* Ta2Nb4Si5 [Ibam]: r²SCAN Ta-5d N(EF) per eV per Ta atom 0.45, Nb-4d N(EF) per eV per Nb atom 0.83, Si-3p N(EF) per eV per Si atom 0.095
* DyPt2Ge2 [I4/mmm]: r²SCAN Dy-5d N(EF) per eV per Dy atom 0.62, Pt-5d N(EF) per eV per Pt atom 0.42, Ge-4s N(EF) per eV per Ge atom 0.053, Ge-4p N(EF) per eV per Ge atom 0.30
* TaIrPd2 [Amm2]: r²SCAN Ta-5d N(EF) per eV per Ta atom 0.40, Pd-4d N(EF) per eV per Pd atom 0.18, Ir-5d N(EF) per eV per Ir atom 0.31
* Mo2NiRh6 [C2/m]: r²SCAN Mo-4d N(EF) per eV per Mo atom 0.87, Ni-3d N(EF) per eV per Ni atom 1.22, Rh-4d N(EF) per eV per Rh atom 0.82